chalcopyrite BeSnAs2(116) slab by r²SCAN → surface energy per unit area 0.90 J/m²
Sr2BeAs2 (Pmmn), (012) surface by r²SCAN+rVV10 → surface energy per unit area 0.76 J/m²
Y2ScO3N(11-20) slab (R3m, rhombohedral) by r²SCAN → surface energy per unit area 1.60 J/m²
Ru3Ga2Al(010) slab (Cmmm, orthorhombic), t_film = 19.0 Å by PBEsol → surface energy per unit area 2.05 J/m²
SrNiO3(21-30) slab (P63mc, hexagonal), top layer O, then O, Sr and O by r²SCAN+U → surface energy per unit area 0.96 J/m²
PbSi3C4 (P-43m), (210) surface by r²SCAN (remark: may be polar) → surface energy per unit area 1.91 J/m²
Gd2CoGa4Ge2(001) slab (I4/mmm, tetragonal) by r²SCAN → surface energy per unit area 0.87 J/m²
Pt3Sb2(110) slab (Ibam, orthorhombic), t_film = 11.1 Å by PET-MAD-S 1.6 (machine-learned potential) → surface energy per unit area 1.38 J/m²